{"compound": "Li2EuGeSe2S2", "space_group": "C2", "method": "r2SCAN shifted to the HSE06 gap", "theoretical onset–gap separation (E_onset − E_gap) [eV]": 0.06, "photon energy hν at the 10 per micron onset of direct absorption [eV]": 2.84, "α_direct at λ = 589 nm [per μm]": 2.4, "limiting efficiency of a 0.5-micrometre-thick solar cell based on the direct absorption spectrum [%]": 20.0}
{"compound": "Ba4BiTe2Cl", "space_group": "#139", "method": "r2SCAN shifted to the HSE06 gap+SOC", "theoretical onset–gap separation (E_onset − E_gap) [eV]": 0.16, "photon energy hν at the 10 per micron onset of direct absorption [eV]": 2.06, "α_direct at λ = 589 nm [per μm]": 11, "limiting efficiency of a 0.5-micrometre-thick solar cell based on the direct absorption spectrum [%]": 16.6}
{"compound": "SrSiAs2", "space_group": "#122", "method": "r2SCAN+rVV10 shifted to the HSE06 gap", "theoretical onset–gap separation (E_onset − E_gap) [eV]": 0.81, "photon energy hν at the 10 per micron onset of direct absorption [eV]": 2.63, "α_direct at λ = 589 nm [per μm]": 0.80, "limiting efficiency of a 0.5-micrometre-thick solar cell based on the direct absorption spectrum [%]": 12.2}
{"compound": "Rb2ReOCl5", "space_group": "I4mm", "method": "r2SCAN+rVV10 shifted to the HSE06 gap", "theoretical onset–gap separation (E_onset − E_gap) [eV]": 1.81, "photon energy hν at the 10 per micron onset of direct absorption [eV]": 4.24, "α_direct at λ = 589 nm [per μm]": 0.00, "limiting efficiency of a 0.5-micrometre-thick solar cell based on the direct absorption spectrum [%]": 4.1}
{"compound": "Ca2CoAlO5", "space_group": "P1", "method": "r2SCAN+U shifted to the HSE06 gap", "theoretical onset–gap separation (E_onset − E_gap) [eV]": 0.12, "photon energy hν at the 10 per micron onset of direct absorption [eV]": 2.33, "α_direct at λ = 589 nm [per μm]": 2.1, "limiting efficiency of a 0.5-micrometre-thick solar cell based on the direct absorption spectrum [%]": 19.3}
{"compound": "LiCaPdF6", "space_group": "#102", "method": "r2SCAN shifted to the HSE06 gap", "theoretical onset–gap separation (E_onset − E_gap) [eV]": 0.08, "photon energy hν at the 10 per micron onset of direct absorption [eV]": 5.81, "α_direct at λ = 589 nm [per μm]": 0.00, "limiting efficiency of a 0.5-micrometre-thick solar cell based on the direct absorption spectrum [%]": 3.4}
{"compound": "ordered K1.5Na0.5NpS3", "space_group": "#12", "method": "r2SCAN+rVV10 shifted to the HSE06 gap", "theoretical onset–gap separation (E_onset − E_gap) [eV]": 0.01, "photon energy hν at the 10 per micron onset of direct absorption [eV]": 2.69, "α_direct at λ = 589 nm [per μm]": 0.00, "limiting efficiency of a 0.5-micrometre-thick solar cell based on the direct absorption spectrum [%]": 10.2}
{"compound": "Cs2WBr2Cl4", "space_group": "#139", "method": "r2SCAN+U+rVV10 shifted to the HSE06 gap", "theoretical onset–gap separation (E_onset − E_gap) [eV]": 1.79, "photon energy hν at the 10 per micron onset of direct absorption [eV]": 3.25, "α_direct at λ = 589 nm [per μm]": 0.00, "limiting efficiency of a 0.5-micrometre-thick solar cell based on the direct absorption spectrum [%]": 2.4}
{"compound": "Ca3Sb2Te2S4", "space_group": "#166", "method": "r2SCAN+rVV10 shifted to the HSE06 gap", "theoretical onset–gap separation (E_onset − E_gap) [eV]": 0.22, "photon energy hν at the 10 per micron onset of direct absorption [eV]": 2.02, "α_direct at λ = 589 nm [per μm]": 14, "limiting efficiency of a 0.5-micrometre-thick solar cell based on the direct absorption spectrum [%]": 25.7}
{"compound": "LiTl4I5", "space_group": "#166", "method": "r2SCAN shifted to the HSE06 gap+SOC", "theoretical onset–gap separation (E_onset − E_gap) [eV]": 0.55, "photon energy hν at the 10 per micron onset of direct absorption [eV]": 3.09, "α_direct at λ = 589 nm [per μm]": 0.00, "limiting efficiency of a 0.5-micrometre-thick solar cell based on the direct absorption spectrum [%]": 10.4}
{"compound": "Tl2HfI5Cl", "space_group": "#107", "method": "r2SCAN+rVV10 shifted to the HSE06 gap", "theoretical onset–gap separation (E_onset − E_gap) [eV]": 0.40, "photon energy hν at the 10 per micron onset of direct absorption [eV]": 3.33, "α_direct at λ = 589 nm [per μm]": 0.00, "limiting efficiency of a 0.5-micrometre-thick solar cell based on the direct absorption spectrum [%]": 5.3}
{"compound": "BaP3", "space_group": "#12", "method": "r2SCAN shifted to the HSE06 gap", "theoretical onset–gap separation (E_onset − E_gap) [eV]": 0.67, "photon energy hν at the 10 per micron onset of direct absorption [eV]": 2.33, "α_direct at λ = 589 nm [per μm]": 5.0, "limiting efficiency of a 0.5-micrometre-thick solar cell based on the direct absorption spectrum [%]": 18.7}
{"compound": "GaCrRuO6", "space_group": "P42nm", "method": "r2SCAN+U shifted to the HSE06 gap", "theoretical onset–gap separation (E_onset − E_gap) [eV]": 0.02, "photon energy hν at the 10 per micron onset of direct absorption [eV]": 1.92, "α_direct at λ = 589 nm [per μm]": 54, "limiting efficiency of a 0.5-micrometre-thick solar cell based on the direct absorption spectrum [%]": 24.7}
{"compound": "Ag2RuCl6", "space_group": "P-1", "method": "r2SCAN+rVV10 shifted to the HSE06 gap", "theoretical onset–gap separation (E_onset − E_gap) [eV]": 0.00, "photon energy hν at the 10 per micron onset of direct absorption [eV]": 1.39, "α_direct at λ = 589 nm [per μm]": 26, "limiting efficiency of a 0.5-micrometre-thick solar cell based on the direct absorption spectrum [%]": 33.6}
{"compound": "CsCdMnCl6", "space_group": "C2", "method": "r2SCAN+U+rVV10 shifted to the HSE06 gap", "theoretical onset–gap separation (E_onset − E_gap) [eV]": 0.05, "photon energy hν at the 10 per micron onset of direct absorption [eV]": 2.85, "α_direct at λ = 589 nm [per μm]": 1.2, "limiting efficiency of a 0.5-micrometre-thick solar cell based on the direct absorption spectrum [%]": 12.8}
{"compound": "Li2Pd3O4", "space_group": "#71", "method": "r2SCAN shifted to the HSE06 gap", "theoretical onset–gap separation (E_onset − E_gap) [eV]": 0.97, "photon energy hν at the 10 per micron onset of direct absorption [eV]": 2.98, "α_direct at λ = 589 nm [per μm]": 0.0070, "limiting efficiency of a 0.5-micrometre-thick solar cell based on the direct absorption spectrum [%]": 4.8}
{"compound": "FeSb2O4", "space_group": "P42/mbc", "method": "r2SCAN+U shifted to the HSE06 gap", "theoretical onset–gap separation (E_onset − E_gap) [eV]": 0.29, "photon energy hν at the 10 per micron onset of direct absorption [eV]": 3.77, "α_direct at λ = 589 nm [per μm]": 0.19, "limiting efficiency of a 0.5-micrometre-thick solar cell based on the direct absorption spectrum [%]": 10.9}
{"compound": "K3CeU2Te6", "space_group": "C2/m", "method": "r2SCAN+rVV10 shifted to the HSE06 gap", "theoretical onset–gap separation (E_onset − E_gap) [eV]": 0.03, "photon energy hν at the 10 per micron onset of direct absorption [eV]": 1.54, "α_direct at λ = 589 nm [per μm]": 8.6, "limiting efficiency of a 0.5-micrometre-thick solar cell based on the direct absorption spectrum [%]": 32.4}
{"compound": "Ruddlesden–Popper gadolinium titanium oxysulfide", "method": "r2SCAN shifted to the HSE06 gap", "theoretical onset–gap separation (E_onset − E_gap) [eV]": 0.83, "photon energy hν at the 10 per micron onset of direct absorption [eV]": 3.65, "α_direct at λ = 589 nm [per μm]": 0.0076, "limiting efficiency of a 0.5-micrometre-thick solar cell based on the direct absorption spectrum [%]": 5.5}
{"compound": "ReTcS4", "space_group": "#2", "method": "r2SCAN+rVV10 shifted to the HSE06 gap", "theoretical onset–gap separation (E_onset − E_gap) [eV]": 0.05, "photon energy hν at the 10 per micron onset of direct absorption [eV]": 2.20, "α_direct at λ = 589 nm [per μm]": 6.4, "limiting efficiency of a 0.5-micrometre-thick solar cell based on the direct absorption spectrum [%]": 28.7}
{"compound": "rubidium lead iodide (RbPbI3)", "space_group": "#62", "method": "r2SCAN shifted to the HSE06 gap+SOC", "theoretical onset–gap separation (E_onset − E_gap) [eV]": 0.06, "photon energy hν at the 10 per micron onset of direct absorption [eV]": 2.92, "α_direct at λ = 589 nm [per μm]": 0.00, "limiting efficiency of a 0.5-micrometre-thick solar cell based on the direct absorption spectrum [%]": 12.0}
{"compound": "AcPSe", "space_group": "#107", "method": "r2SCAN+rVV10 shifted to the HSE06 gap", "theoretical onset–gap separation (E_onset − E_gap) [eV]": 0.13, "photon energy hν at the 10 per micron onset of direct absorption [eV]": 2.43, "α_direct at λ = 589 nm [per μm]": 6.3, "limiting efficiency of a 0.5-micrometre-thick solar cell based on the direct absorption spectrum [%]": 13.1}
{"compound": "C32H34N2O2S2", "space_group": "#2", "method": "r2SCAN+rVV10 shifted to the HSE06 gap", "theoretical onset–gap separation (E_onset − E_gap) [eV]": 0.40, "photon energy hν at the 10 per micron onset of direct absorption [eV]": 1.51, "α_direct at λ = 589 nm [per μm]": 0.38, "limiting efficiency of a 0.5-micrometre-thick solar cell based on the direct absorption spectrum [%]": 15.0}
{"compound": "ReC2O2I2", "space_group": "#148", "method": "r2SCAN+rVV10 shifted to the HSE06 gap", "theoretical onset–gap separation (E_onset − E_gap) [eV]": 0.22, "photon energy hν at the 10 per micron onset of direct absorption [eV]": 2.14, "α_direct at λ = 589 nm [per μm]": 8.1, "limiting efficiency of a 0.5-micrometre-thick solar cell based on the direct absorption spectrum [%]": 21.1}
{"compound": "Na2BaNpCl8", "space_group": "#10", "method": "r2SCAN+rVV10 shifted to the HSE06 gap", "theoretical onset–gap separation (E_onset − E_gap) [eV]": 0.99, "photon energy hν at the 10 per micron onset of direct absorption [eV]": 5.72, "α_direct at λ = 589 nm [per μm]": 0.00, "limiting efficiency of a 0.5-micrometre-thick solar cell based on the direct absorption spectrum [%]": 2.9}
{"compound": "La4NiO8", "space_group": "Cmmm", "method": "r2SCAN+U shifted to the HSE06 gap", "theoretical onset–gap separation (E_onset − E_gap) [eV]": 0.17, "photon energy hν at the 10 per micron onset of direct absorption [eV]": 2.76, "α_direct at λ = 589 nm [per μm]": 0.00, "limiting efficiency of a 0.5-micrometre-thick solar cell based on the direct absorption spectrum [%]": 14.8}
{"compound": "NaInTe2", "space_group": "I4/mcm", "method": "r2SCAN+rVV10 shifted to the HSE06 gap", "theoretical onset–gap separation (E_onset − E_gap) [eV]": 1.00, "photon energy hν at the 10 per micron onset of direct absorption [eV]": 2.58, "α_direct at λ = 589 nm [per μm]": 0.12, "limiting efficiency of a 0.5-micrometre-thick solar cell based on the direct absorption spectrum [%]": 8.9}
{"compound": "V3IBr7", "space_group": "Cm", "method": "r2SCAN+U+rVV10 shifted to the HSE06 gap", "theoretical onset–gap separation (E_onset − E_gap) [eV]": 0.02, "photon energy hν at the 10 per micron onset of direct absorption [eV]": 1.24, "α_direct at λ = 589 nm [per μm]": 0.00, "limiting efficiency of a 0.5-micrometre-thick solar cell based on the direct absorption spectrum [%]": 25.7}
{"compound": "RbNbS6", "space_group": "#9", "method": "r2SCAN+rVV10 shifted to the HSE06 gap", "theoretical onset–gap separation (E_onset − E_gap) [eV]": 0.07, "photon energy hν at the 10 per micron onset of direct absorption [eV]": 2.91, "α_direct at λ = 589 nm [per μm]": 0.00, "limiting efficiency of a 0.5-micrometre-thick solar cell based on the direct absorption spectrum [%]": 8.1}
{"compound": "SnSbAsSe", "space_group": "#160", "method": "r2SCAN+rVV10 shifted to the HSE06 gap", "theoretical onset–gap separation (E_onset − E_gap) [eV]": 0.68, "photon energy hν at the 10 per micron onset of direct absorption [eV]": 2.57, "α_direct at λ = 589 nm [per μm]": 1.9, "limiting efficiency of a 0.5-micrometre-thick solar cell based on the direct absorption spectrum [%]": 13.2}
{"compound": "zinc indium telluride (ZnIn2Te4)", "space_group": "#121", "method": "r2SCAN+rVV10 shifted to the HSE06 gap", "theoretical onset–gap separation (E_onset − E_gap) [eV]": 0.07, "photon energy hν at the 10 per micron onset of direct absorption [eV]": 2.46, "α_direct at λ = 589 nm [per μm]": 5.1, "limiting efficiency of a 0.5-micrometre-thick solar cell based on the direct absorption spectrum [%]": 29.0}
{"compound": "BaLaCuS3", "space_group": "Pnma", "method": "r2SCAN+rVV10 shifted to the HSE06 gap", "theoretical onset–gap separation (E_onset − E_gap) [eV]": 0.38, "photon energy hν at the 10 per micron onset of direct absorption [eV]": 3.66, "α_direct at λ = 589 nm [per μm]": 0.00, "limiting efficiency of a 0.5-micrometre-thick solar cell based on the direct absorption spectrum [%]": 10.2}